Computed values

crystal & symmetry & functional & result \\
\hline
Ag2CdSiSe4 & I-42m, tetragonal & r2SCAN+rVV10 and r2SCAN & Froehlich coupling parameter of the electron polaron 0.359; electron-polaron binding energy Eb 8.1 meV; polaron effective mass m*p (electron) 0.13 m_e; Fröhlich coupling constant α for holes 1.01; polaron binding energy for holes 23 meV; hole polaron effective mass 1.1 m_e \\
PbO & Imm2, orthorhombic & r2SCAN+rVV10 & density-of-states mass of conduction electrons 0.56 m_e; Nc at 300 K 1e+19 cm^-3; gap to the next-higher conduction band 1.04 eV; hole eff. mass 1.1 m_e; density-of-states mass md* for holes 1.7 m_e; valence band effective density of states Nv at 300 K 5.4e+19 cm^-3 \\